DFT results

the RPA on the rivals' mixture (on r²SCAN's orbitals) predicts that BaIr2P4 [I4/mmm] has a ΔE$_{RPA}$ relative to the competing phase mixture of 200 meV/atom.